DFT results

Task: estimate the r2SCAN+rVV10 result for In1 Sb2 Se1 (space group Cm).
Answer: DOS at EF 0.24 per eV per atom

Task: estimate the r²SCAN result for Pd1 Zn3 (space group I4/mmm).
Answer: DOS at EF 0.20 per eV per atom

Task: estimate the r²SCAN result for Al1 Ga1 Mg1 (space group F-43m).
Answer: DOS at EF 0.18 per eV per atom

Task: estimate the r²SCAN result for Au2 Bi1 Mg3 (space group P4/mmm).
Answer: DOS at EF 0.30 per eV per atom

Q: What does r²SCAN give for Ag3 In1 Mg2 (space group Cmmm)?
A: The DOS at EF is 0.23 per eV per atom.

Q: What does r²SCAN give for C2 Nb3 (space group P-3m1)?
A: The DOS at EF is 0.35 per eV per atom.

Task: estimate the r²SCAN result for Mg3ZrRh2 (space group Amm2).
Answer: DOS at EF 0.36 per eV per atom

Task: estimate the r²SCAN result for Ag1 Al5 La2 (space group Cmcm).
Answer: DOS at EF 0.55 per eV per atom

Q: What does r²SCAN give for Ag2 Cu9 La1 (space group R-3m)?
A: The DOS at EF is 0.37 per eV per atom.

Task: estimate the r²SCAN result for Ag1 Mn1 Pt6 (space group P4/mmm).
Answer: DOS at EF 0.81 per eV per atom

Task: estimate the r2SCAN+rVV10 result for La2 Se4 Y1 (space group Cmcm).
Answer: DOS at EF 0.41 per eV per atom

Task: estimate the r²SCAN result for Cu4 Sc3 Ti1 (space group P4/mmm).
Answer: DOS at EF 0.61 per eV per atom

Task: estimate the r2SCAN+rVV10 result for La1 O1 Sn1 Te2 (space group P4/nmm).
Answer: DOS at EF 0.19 per eV per atom

Q: What does r²SCAN give for B20 RhSn?
A: The DOS at EF is 0.22 per eV per atom.

Q: What does r²SCAN give for V6NiRu (space group Pm-3)?
A: The DOS at EF is 0.69 per eV per atom.

Q: What does r²SCAN give for Fe2 Ir1 Ni1 (space group I4/mmm)?
A: The DOS at EF is 0.60 per eV per atom.

Task: estimate the r²SCAN result for Ba2Pt3Ge5 (space group Ibam).
Answer: DOS at EF 0.36 per eV per atom

Task: estimate the r²SCAN result for Co12 P7 Ti2 (space group P-6).
Answer: DOS at EF 0.40 per eV per atom

Q: What does r²SCAN give for Ir6 V1 W1 (space group P4/mmm)?
A: The DOS at EF is 0.50 per eV per atom.

Task: estimate the r²SCAN result for Ag4Se2F (space group Cmcm).
Answer: DOS at EF 0.22 per eV per atom

Q: What does r²SCAN give for Hf6 Ni1 Ru5 (space group Immm)?
A: The DOS at EF is 0.23 per eV per atom.

Task: estimate the r²SCAN result for Mo4 Ta5 W1 (space group P4/mmm).
Answer: DOS at EF 0.64 per eV per atom

Task: estimate the r²SCAN result for La2RhPtZn4 (space group Amm2).
Answer: DOS at EF 0.45 per eV per atom

Q: What does r²SCAN give for Mg3 Sc4 Zr1 (space group P4/mmm)?
A: The DOS at EF is 0.85 per eV per atom.

Task: estimate the r²SCAN result for YCuP (space group P-6m2).
Answer: DOS at EF 0.44 per eV per atom

Task: estimate the r²SCAN result for palladium silicide (space group R-3m).
Answer: DOS at EF 0.22 per eV per atom

Task: estimate the r²SCAN result for Au1 Ca3 Pd3 (space group Cmcm).
Answer: DOS at EF 0.36 per eV per atom

Task: estimate the r²SCAN result for As2 Ni1 Sr1 (space group Cmcm).
Answer: DOS at EF 0.33 per eV per atom

Q: What does r²SCAN give for CrIr4CuGa2 (space group P4/mmm)?
A: The DOS at EF is 0.30 per eV per atom.

Q: What does r²SCAN give for As4 Ca1 Cu8 (space group I4/m)?
A: The DOS at EF is 0.30 per eV per atom.

Q: What does r²SCAN give for Pt5 Sc4 Ti1 (space group P4/mmm)?
A: The DOS at EF is 0.75 per eV per atom.

Q: What does r²SCAN give for Ba1 Ga2 Pt2 Sr1 (space group P-3m1)?
A: The DOS at EF is 0.54 per eV per atom.